Computed values

## Y3ScO6 (No. 206), temperature: 300
Boltzmann equation in the hybrid HSE06 results
orientationally averaged κph at T = 300 K from the BTE with HSE06 force constants: 8.26 W m-1 K-1
phonon thermal conductivity κph at 300 K in the direction of poorest heat conduction, calculated with HSE06: 8.30 W m-1 K-1
ratio of largest to smallest principal lattice thermal conductivity at 300 K from the phonon Boltzmann equation at the HSE06 level: 1.00
mode-averaged relative phonon linewidth ⟨Γ/ω⟩ (HSE06 + BTE, 300 K): 1.80 %
κC/(κP + κC) at 300 K (phonon BTE, HSE06): 10.00 %

## HgAl2SnAs4 (I-42m), temperature: 300, grain: 50
Boltzmann equation in the hybrid HSE06 results
orientationally averaged κph at T = 300 K from the BTE with HSE06 force constants: 6.62 W m-1 K-1
LTC in the most thermally resistive direction at 300 K from the phonon Boltzmann equation at the HSE06 level: 5.16 W m-1 K-1
ratio of largest to smallest principal lattice thermal conductivity at 300 K from the phonon Boltzmann equation at the HSE06 level: 1.42
mode-averaged relative phonon linewidth ⟨Γ/ω⟩ (HSE06 + BTE, 300 K): 0.86 %
κC/(κP + κC) at 300 K (phonon BTE, HSE06): 1.15 %
κl,avg (HSE06, T = 300 K, grain size 50 nm): 2.7 W m-1 K-1